compound & space group & case & method & remark & γ$_{surf}$ [J m-2] \\
\hline
(0 0 1)-oriented tetragonal SrRu$_{2}$As$_{2}$ surface & I4/mmm, no. 139 & - & r2SCAN meta-GGA & - & 0.73 \\
(10$\bar{1}$0)-oriented trigonal CaMg$_{2}$S$_{3}$ surface & P$\bar{3}$m1, no. 164 & thickness t = 9.8 Å & revTPSS & doubtful: it includes the strain energy of another functional's geometry & 1.38 \\
(0 1 0)-oriented orthorhombic ScFe$_{4}$Si$_{2}$ surface & Pnnm, no. 58 & - & r2SCAN meta-GGA & - & 2.18 \\
(1 1 0)-oriented tetragonal Mg$_{4}$MnTe$_{4}$Se surface & I$\bar{4}$, no. 82 & top layer half a layer of Mn, then Te & r2SCAN+rVV10 & - & 0.74 \\
(3 3 1)-oriented cubic SrMn$_{3}$O$_{4}$ surface & P$\bar{4}$3m, no. 215 & - & r2SCAN+U & may be polar & 0.97 \\
ScCo6Al5 & Cmmm & (001) surface, ending in half a plane of ScAl2 over 3 Co & r2SCAN meta-GGA & - & 2.75 \\
(0 1 1)-oriented orthorhombic LaCuO$_{3}$ surface & Cmme, no. 67 & - & r2SCAN+U & - & 0.74 \\
MnAu2Ag6 & C2/m & (001) surface, 12.1 Å film & DFT-LDA & doubtful: it includes the strain energy of another functional's geometry & 1.28 \\
(0 1 1)-oriented monoclinic Ti$_{2}$B$_{2}$O$_{7}$ surface & C2/c, no. 15 & - & r2SCAN meta-GGA & - & 0.62 \\
(0 0 1)-oriented monoclinic Sr$_{5}$H$_{2}$Si$_{2}$O$_{8}$ surface & P2$_{1}$/c, no. 14 & - & r2SCAN meta-GGA & may be polar & 1.19 \\
(1 0 7)-oriented tetragonal Cu$_{2}$CdGe$_{4}$S$_{10}$ surface & I$\bar{4}$2d, no. 122 & - & r2SCAN meta-GGA & perhaps lowered by a distortion & 0.56 \\
(0 1 0)-oriented Ruddlesden–Popper La$_{4}$Co$_{3}$O$_{10}$ surface & P2$_{1}$/c, no. 14 & top layer half a layer of O, then O, pattern: 2 of 2 that end so & r2SCAN meta-GGA & - & 1.29 \\
MgIrZn & I4mm & (110) surface, 13.3 Å film & DFT (PBEsol) & - & 1.62 \\
(0 1 0)-oriented orthorhombic Zr$_{3}$GaC surface & Cmcm, no. 63 & top layer half a layer of Ga, then 2 Zr & r2SCAN meta-GGA & - & 1.90 \\
(2 1 0)-oriented cubic ordered RaHf$_{0.5}$Ti$_{0.5}$O$_{3}$ surface & Fm$\bar{3}$m, no. 225 & - & r2SCAN meta-GGA & - & 1.04 \\
(1 0 0)-oriented orthorhombic LiSrBi surface & Pnma, no. 62 & top layer half a layer of Sr, then Li, Bi, Bi, Li, 2 Sr and Li & r2SCAN+rVV10 & - & 0.79 \\
(1 0 0)-oriented cubic Sc$_{2}$RhIn surface & Fm$\bar{3}$m, no. 225 & - & r2SCAN meta-GGA & - & 0.97 \\
(2 0 1)-oriented monoclinic Hf$_{4}$CoPd$_{11}$ surface & C2/m, no. 12 & - & r2SCAN meta-GGA & - & 2.02 \\
La3NTeSe & P21/m & (010) surface, 6.3 Å film & PET-OMAD-S (machine-learned potential) & - & 0.76 \\
(1 0 2)-oriented orthorhombic ordered Ta$_{0.125}$Nb$_{0.875}$Mn$_{2}$Sn surface & Pmm2, no. 25 & - & r2SCAN meta-GGA & - & 1.34 \\
Ba2RhN2 & I4/mmm & (101) surface, ending in Ba over N & r2SCAN meta-GGA & - & 0.75 \\
(1 1 3)-oriented orthorhombic CoAlSi surface & Aea2, no. 41 & ISPIN = 1 & r2SCAN meta-GGA & - & 1.98 \\
(1 1 2)-oriented orthorhombic Tb$_{2}$Ni$_{2}$Zn surface & Immm, no. 71 & ISPIN = 1 & r2SCAN meta-GGA & - & 1.28 \\
CrTiCN & P4mm & (110) surface, 10.4 Å film & HSE06 hybrid DFT & doubtful: it includes the strain energy of another functional's geometry & 1.74 \\